Simulation summary

Calculations on WMo2Br12 (space group P-31m, No. 162) with r2SCAN+U+rVV10 yield an effective mass of holes in the a–b plane of 4.7 m₀ and a hole effective mass along the c axis of 3.0 m₀. With r2SCAN with HSE06 band edges, we obtain for In_{Si} in zinc-blende Ge0.5Si0.5 (in the growth limit that most favours this defect) a formation energy (EF = Eg/2) of 0.75 eV.